When BeOsPb (I4mm) is calculated with TM, the cell volume V (Z = 2) is 93.24 Å³.